{"compound": "cubic BaPdSb", "space_group": "P2₁3, No. 198", "method": "DFT (r2SCAN)", "unit cell volume [Å³]": 363.6, "number of atoms in the cell": 12, "volume per atom [Å³]": 30.30}
{"compound": "Zn2C", "space_group": "Fm-3m", "method": "DFT-PBEsol", "unit-cell volume [Å³]": 134.8, "number of atoms in the cell": 12}
{"compound": "monoclinic La₂Zn₂AlGa", "space_group": "Cm, No. 8", "method": "DFT (r2SCAN)", "conventional cell volume [Å³]": 272.7, "number of formula units Z": 2}
{"compound": "BaGeP2", "space_group": "I-42d", "method": "PET-OMAD-S (machine-learned potential)", "unit-cell volume [Å³]": 402.8, "number of atoms in the cell": 16, "volume per atom [Å³]": 25.17}
{"compound": "orthorhombic U₂Ir₃Ga", "space_group": "Pbcm, No. 57", "method": "DFT (r2SCAN)", "cell volume [Å³]": 421.7, "number of atoms in the cell": 24, "volume per atom [Å³]": 17.57}
{"compound": "orthorhombic Co₈WO₄(SO₄)₇", "space_group": "Cmm2, No. 35", "method": "r²SCAN+U", "cell volume (Z = 2) [Å³]": 1102, "volume per atom [Å³]": 11.48}
{"compound": "Nb6NiGa", "space_group": "Pm-3", "method": "DFT (r2SCAN)", "unit cell volume [Å³]": 133.7, "number of formula units Z": 1}
{"compound": "rhombohedral SbSiTe₃", "space_group": "R3̄, No. 148", "method": "r²SCAN+D4", "volume of the unit cell (hexagonal axes) [Å³]": 983.1, "number of atoms in the cell": 30, "volume per atom [Å³]": 32.77}
{"compound": "tetragonal NbCoPtSi₂", "space_group": "I4̄m2, No. 119", "method": "DFT-PBEsol", "volume of the unit cell [Å³]": 138.3, "number of formula units Z": 2, "volume per atom [Å³]": 13.83}
{"compound": "monoclinic Sr₃MoO₆", "space_group": "P2₁/c, No. 14", "method": "DFT-PBEsol", "unit-cell volume (20 atoms) [Å³]": 288.4}
{"compound": "tetragonal ScInB₂N₄", "space_group": "P4/mmm, No. 123", "method": "DFT-PBEsol", "unit cell volume [Å³]": 76.02, "number of formula units Z": 1}
{"compound": "trigonal Hg₃ZnS₄", "space_group": "P3₁21, No. 152", "method": "r²SCAN+rVV10", "cell volume [Å³]": 520.1, "number of formula units Z": 3}
{"compound": "MnFeNi6", "space_group": "P4/mmm", "method": "MEAM (force field)", "unit cell volume (Z = 2) [Å³]": 180.2}
{"compound": "zinc-blende BP", "method": "r²SCAN+rVV10", "unit cell volume (Z = 4) [Å³]": 93.04, "volume per atom [Å³]": 11.63}
{"compound": "hexagonal CuBr", "space_group": "P6₃/mmc, No. 194", "method": "PET-MAD-S 1.6+D3(BJ) (machine-learned potential)", "cell volume V [Å³]": 85.14, "number of atoms in the cell": 4}
{"compound": "cubic YGa₃", "space_group": "Pm3̄m, No. 221", "method": "DFT (r2SCAN)", "conventional cell volume (4 atoms) [Å³]": 76.49}
{"compound": "NaCl-type SnP", "method": "WC", "cell volume V [Å³]": 168.7, "number of formula units Z": 4}
{"compound": "TaFeN4", "space_group": "P21212", "method": "PET-OMat-S (machine-learned potential)", "conventional cell volume [Å³]": 109.4, "number of formula units Z": 2}
{"compound": "hexagonal AlN", "space_group": "P6₃/mmc, No. 194", "method": "DFT (r2SCAN)", "unit cell volume [Å³]": 33.64, "number of atoms in the cell": 4}
{"compound": "orthorhombic CuHg₂GaS₄", "space_group": "Pmn2₁, No. 31", "method": "r²SCANh", "cell volume V (16 atoms) [Å³]": 351.0, "volume per atom [Å³]": 21.94}
{"compound": "Rb4CuAu3O8", "space_group": "Cm", "method": "PET-OMAD-S (machine-learned potential)", "unit cell volume (32 atoms) [Å³]": 671.1}
{"compound": "Fe2In3Sn3O7", "space_group": "R3m", "method": "r²SCAN+rVV10", "unit cell volume (hexagonal axes, 45 atoms) [Å³]": 739.4, "volume per atom [Å³]": 16.43}
{"compound": "triclinic Nb₂Ga₃", "space_group": "P1̄, No. 2", "method": "DFT (r2SCAN)", "unit-cell volume (5 atoms) [Å³]": 81.97}
{"compound": "NbFeSb", "space_group": "F-43m", "method": "revTPSS", "volume of the conventional unit cell (Z = 4) [Å³]": 205.8}
{"compound": "tetragonal Li₂SrGeSe₄", "space_group": "I4̄2m, No. 121", "method": "PET-OMat-S (machine-learned potential)", "conventional cell volume [Å³]": 397.0, "number of formula units Z": 2, "volume per atom [Å³]": 24.81}
{"compound": "tetragonal CdSnTe₂", "space_group": "P4mm, No. 99", "method": "rev-vdW-DF2", "cell volume (4 atoms) [Å³]": 128.1, "volume per atom [Å³]": 32.02}
{"compound": "Ca2GdO3", "space_group": "P-3m1", "method": "MACE-MPA-0 (machine-learned potential)", "remark": "not the ground state", "unit cell volume (6 atoms) [Å³]": 88.98, "volume per atom [Å³]": 14.83}
{"compound": "cubic ordered Hf₀.₇₅Ti₀.₂₅NiSi", "space_group": "P4̄3m, No. 215", "method": "MACE-MPA-0 (machine-learned potential)", "unit-cell volume (12 atoms) [Å³]": 187.0}
{"compound": "Co2Ni2SnGe", "space_group": "P3m1", "method": "DFT-PBEsol", "cell volume [Å³]": 73.63, "number of formula units Z": 1, "volume per atom [Å³]": 12.27}
{"compound": "rhombohedral ordered Ga₀.₈Al₀.₂P", "space_group": "R3m, No. 160", "method": "PET-OMat-S (machine-learned potential)", "volume of the conventional unit cell (hexagonal axes, 30 atoms) [Å³]": 626.0}
{"compound": "hexagonal AlInN₂", "space_group": "P6̄m2, No. 187", "method": "DFT (LDA)", "unit-cell volume [Å³]": 68.12, "number of formula units Z": 1}
{"compound": "Na6MnO4", "space_group": "P63mc", "method": "r²SCAN+U", "volume of the unit cell (22 atoms) [Å³]": 296.3, "volume per atom [Å³]": 13.47}